{"formula": "trigonal Cd2SeTe", "sg": "P3m1", "xc": "LAK", "unit cell volume [Å³]": 135.5, "number of formula units Z": 1}
{"formula": "hexagonal CaAs2O6", "sg": "P6_3/mcm", "xc": "r2SCAN meta-GGA", "unit cell volume (18 atoms) [Å³]": 208.1}
{"formula": "orthorhombic Ta2CN", "sg": "Pmm2", "xc": "DFT (PBE)", "unit cell volume [Å³]": 44.93, "number of atoms in the cell": 4}
{"formula": "orthorhombic CuIr3", "sg": "Cmmm", "xc": "DFT (PBEsol)", "unit cell volume (Z = 2) [Å³]": 108.6, "volume per atom [Å³]": 13.58}